Q: What does r²SCAN give for orthorhombic Ir2LaSi (No. 63)?
A: The states at Fermi level with spin-orbit coupling is 0.48 per eV per atom and the cohesive energy with spin-orbit coupling is 6.37 eV/atom.

Q: What does r²SCAN give for La2Rh3AuGa4 (P-4m2)?
A: The states at Fermi level with spin-orbit coupling is 0.81 per eV per atom.

Task: estimate the r2SCAN+rVV10 result for rhombohedral IrBaSb2 (No. 166).
Answer: states at Fermi level with spin-orbit coupling 0.34 per eV per atom

Task: estimate the r²SCAN result for tetragonal Sn4PtIr3Ba2 (No. 115).
Answer: states at Fermi level with spin-orbit coupling 0.72 per eV per atom

Q: What does r²SCAN give for Ba2BiO4 (I4/mmm)?
A: The states at Fermi level with spin-orbit coupling is 0.11 per eV per atom.

Task: estimate the r2SCAN+rVV10 result for rhombohedral Tl2Cu3AsF12 (No. 166).
Answer: states at Fermi level with spin-orbit coupling 0.38 per eV per atom

Task: estimate the r²SCAN result for YNiSn (P-62m).
Answer: states at Fermi level with spin-orbit coupling 0.36 per eV per atom

Task: estimate the r²SCAN result for YbNiCu4 (F-43m).
Answer: states at Fermi level with spin-orbit coupling 1.12 per eV per atom

Task: estimate the r²SCAN result for orthorhombic FeTiSb (No. 62).
Answer: states at Fermi level with spin-orbit coupling 0.38 per eV per atom

Q: What does r²SCAN give for hexagonal Ta3SnS6 (No. 193)?
A: The states at Fermi level with spin-orbit coupling is 0.25 per eV per atom.

Q: What does r²SCAN give for tetragonal Co2HfB2 (No. 139)?
A: The states at Fermi level with spin-orbit coupling is 0.32 per eV per atom and the cohesive energy with spin-orbit coupling is 6.16 eV/atom.

Q: What does r²SCAN give for orthorhombic Ga4Au3Ca2 (No. 64)?
A: The states at Fermi level with spin-orbit coupling is 0.40 per eV per atom.